Calculated properties

## tetragonal Mo$_{2}$N
optB88-vdW results
magnetization M: 0.00 μ_B/atom